At the r2SCAN+rVV10 level, CuPtPSe2 [Cmc21] shows a magnetic moment of 0.00 μB/formula unit. According to r2SCAN+rVV10, PdSr3 [P21/c] has a total spin moment of 0.00 μB per formula unit. At the HISS level, Ni2DyO6 [P-31m] (remark: another spin order may be lower) shows a magnetic moment of 6.00 μB/formula unit. According to r2SCAN+rVV10, RbAuCl2 [I-42m] has a net magnetic moment per f.u. of 0.00 μB. At the r²SCAN level, Al4PtCo3 [P4/mmm] shows a magnetic moment of 0.00 μB/formula unit. At the r²SCAN level, TiCu4Se4 [P-43m] shows a net magnetic moment of 0.00 μB per formula unit. According to r²SCAN, NbRuAs [F-43m] has a total spin moment per formula unit of 0.00 μB. According to r²SCAN, CoTlNa3O3 [Cc] (remark: another spin order may be lower) has a magnetic moment per formula unit of 3.00 μB. At the BLYP level, Ga2Co3IrMn2 [P-4m2] shows a net moment per formula unit of 8.21 μB. At the GGA-PBEsol level, Al2CoIr2FeTi2 [P-4m2] (remark: other calculations of this phase find no net moment) shows a total spin moment of 0.89 μB/formula unit. At the GGA-PBEsol level, Ni3Co3Ru2 [P4mm] (remark: another spin order may be lower) shows a magnetic moment of 4.89 μB/formula unit. At the r²SCAN level, AuHf2 [P63/mmc] shows a total spin moment of 0.00 μB per formula unit. According to HSE06, DyAgCu4 [F-43m] (remark: doubtful: the cells may be in different spin or electronic states, so their differences needn't come from the stated change; other calculations of this phase find no net moment) has a total spin moment of 4.81 μB/formula unit. At the r2SCAN+U+rVV10 level, Mn2NaCs3Cl9 [P-3m1] shows a magnetic moment of 9.0 μB per formula unit. At the r²SCAN level, HfMoMn [Imma] shows a total spin moment of 0.00 μB per formula unit. At the r²SCAN level, V2Te3 [P21/m] shows a net moment per formula unit of 0.01 μB. According to HSEsol, BaLiBr3 [Pnma] has a magnetic moment per formula unit of 0.00 μB. According to rev-vdW-DF2, MnPS3 [C2/m] (remark: in its own antiferromagnetic order) has a total spin moment per formula unit of 0.00 μB. At the r2SCAN+U level, CuLa3O6 [P2/m] shows a total spin moment per formula unit of 0.00 μB. At the r²SCAN level, IrFe2 [C2/m] shows a magnetic moment of 6.50 μB/formula unit. According to r²SCAN, orthorhombic MgGeN2 [Pna21] has a net moment per formula unit of 0.00 μB. At the r2SCAN+rVV10 level, SrRbCl3 [R-3] shows a total spin moment of 0.00 μB/formula unit. According to GGA-PBE, InCuI4 [I-4] has a magnetic moment of 0.00 μB/formula unit. According to GGA-PBE, In2Ag2Ba [I4/mmm] has a magnetic moment of 0.00 μB/formula unit.